At the DFT-r2SCAN level, Li4BH10N3 (I2_13, cubic) shows a largest energy harvesting figure of merit e31,f²/ε of 0.03 GPa.